rutile SnO2 (space group #136) by DFT-HSE06 => cell volume 72.33 Å³, number of formula units Z 2
monoclinic GaInAl4P4As2 (space group #8) by DFT-PBEsol => cell volume 527.4 Å³, number of formula units Z 2
orthorhombic C5H4BrNO (space group #33) by r2SCAN+rVV10 => cell volume (48 atoms) 554.9 Å³
ε-InAu3 by DFT-PBEsol => cell volume 143.2 Å³, number of formula units Z 2
monoclinic Sr4Mg2BiP3 (strontium magnesium bismuth phosphide) (space group #8) by DFT-r2SCAN => cell volume (Z = 2) 582.9 Å³
NbAu3Ni (space group C2/c) by DFT-r2SCAN => cell volume (Z = 4) 322.5 Å³
orthorhombic Ta4Ga2C (tantalum gallium carbide) (space group #55) by DFT-r2SCAN => cell volume 220.1 Å³, number of formula units Z 2
2H-WS2 by GFN1-xTB (tight binding) => cell volume 102.5 Å³, number of atoms in the cell 6